First-principles data

crystal	symmetry	theory	thermoelectric power of the undoped crystal parallel to the a axis at room temperature [μV/K]	thermoelectric power of the undoped crystal parallel to the a axis at 600 K [μV/K]	thermoelectric power of the undoped crystal parallel to the a axis at 900 K [μV/K]	Seebeck coefficient along c at zero doping and T = 300 K [μV/K]	Seebeck coefficient along c at zero doping and T = 600 K [μV/K]	Seebeck coefficient along c at zero doping and T = 900 K [μV/K]
ScCuGe	P-62m	HSE06+SOC	-11	-10	0	-18	-28	-27